{"compound": "ZnTe (zinc telluride)", "system": "+0.5% (111) biaxial strain", "method": "PBEsol on HSE06 bands+SOC", "orientation-averaged electron mobility at 300 K [cm²/(V s)]": 1407, "300 K electron mobility averaged within the strain plane [cm²/(V s)]": 1416, "electron mobility perpendicular to the strained plane at 300 K [cm²/(V s)]": 1387, "μ_p at 300 K (isotropic average) [cm²/(V s)]": 176.7, "μ_h (strain-plane average, 300 K) [cm²/(V s)]": 141.2, "hole mobility μ_⊥ at 300 K (perpendicular to the strain plane) [cm²/(V s)]": 247.7, "measured": "unstrained ZnTe (F-43m): hole mobility = 100 cm²/(V s) (298 K); unstrained ZnTe (zincblende, F-43m): electron mobility = 340 cm²/(V s) (300 K)"}
{"compound": "CaMgOS", "space_group": "R3m", "system": "at 7.5 GPa", "method": "HSE06@PBE", "theoretical smallest valence-to-conduction band gap at the same k-point [eV]": 3.485}
{"compound": "calcium scandium germanate garnet", "method": "r2SCAN", "optical dielectric constant": 3.54, "lowest optical phonon frequency ω_opt(Γ) [cm-1]": 105, "wavenumber of the highest vibrational mode at the Brillouin zone center with TO–LO splitting [cm-1]": 826}
{"compound": "TiC-gated stack (high-k: 2.6 nm HfO₂, IL: 0.4 nm SiO₂) with 2 N in the O plane", "method": "PBE", "gate threshold voltage [V]": -0.377, "common logarithm of the gate leakage current per unit area [A/cm²]": -2.55, "effective work function of the gate electrode (Φ_m,eff) [eV]": 3.82, "ideal work of adhesion [J m⁻²]": 6.01}
{"compound": "Zr₂SnB", "space_group": "P6₃/mmc", "method": "a learned potential, quasi-harmonic to first order, on a structure that the potential relaxed and DFT didn't", "α_L (directional avg., 300 K, ML potential) [10⁻⁶/K]": 7.1, "average linear CTE (300–1000 K, MLIP) [10⁻⁶/K]": 7.7, "Grüneisen parameter γ at 300 K (MLIP)": 1.35, "thermal pressure coefficient at 300 K from a machine-learning potential [MPa/K]": 2.53, "α_a(300 K) from a machine-learned interatomic potential [10⁻⁶/K]": 7.1, "α_b (300 K, MLIP) [10⁻⁶/K]": 7.1}
{"compound": "FeRuO₄", "space_group": "P2₁/c", "method": "r2SCAN+U", "mass density [g/cm³]": 5.81, "decomposition energy ΔE_d (compound minus competing phases) [meV atom⁻¹]": -17}
{"compound": "Re₃Ni₃IrPt", "space_group": "P6̄m2", "method": "r2SCAN", "mass density [g/cm³]": 17.57, "cohesive energy per atom [eV/atom]": 6.20, "DOS at E_F [per eV per atom]": 0.91}
{"compound": "berlinite AlPO4", "space_group": "P3121", "method": "HSE06", "theoretical minimum vertical gap between the valence and conduction bands [eV]": 7.74, "mass density [g/cm³]": 2.51, "decomposition energy ΔE_d (compound minus competing phases) [meV atom⁻¹]": 8, "measured": "density = 2.56 g/cm³ (berlinite)"}
{"compound": "Y3O4Br", "space_group": "Cmcm", "method": "r2SCAN+rVV10", "ΔE_f [eV/atom]": -3.67}
{"compound": "Co₃As₂O₆", "space_group": "I4̄3m", "method": "r2SCAN+U", "mass density [g/cm³]": 4.20}
{"compound": "Lu", "space_group": "P63/mmc", "system": "(0001) surface, 16.1 Å film", "method": "r2SCAN+D3(BJ)", "remark": "doubtful: it includes the strain energy of another functional's geometry", "surface energy γ [J m⁻²]": 1.46}
{"compound": "ScZrP", "space_group": "Pnma", "method": "r2SCAN", "remark": "the magnetic order is undecided", "magnetization M [μ_B/atom]": 0.05}
{"compound": "RhPd3", "space_group": "Pm-3m", "method": "PBE", "magnetization M [μ_B/atom]": 0.00}
{"compound": "ZrTe₂ (zirconium ditelluride)", "system": "nanosheet, 2L, θ = 0°, Te aligned over a deeper Te atom", "method": "optB88-vdW", "mean density of states in a window of roughly ±0.2 eV centred on E_F [states/eV per atom]": 0.300}
{"compound": "RbScSe2", "space_group": "R-3m", "method": "r2SCAN+rVV10", "mass density [g/cm³]": 4.42, "cohesive energy per atom [eV/atom]": 4.48}
{"compound": "VMnOs2", "space_group": "Fm-3m", "method": "r2SCAN", "spin polarization of the current (negative for minority spin) [%]": 56, "lowest Drude plasma frequency in any crystal direction [eV]": 4.70, "plasma frequency maximized over polarization directions [eV]": 4.70, "ρ_0λ [10⁻¹⁶ Ω m²]": 12.4, "best-axis ρλ product [10⁻¹⁶ Ω m²]": 12.4, "(ρλ)_max (worst axis) [10⁻¹⁶ Ω m²]": 12.4}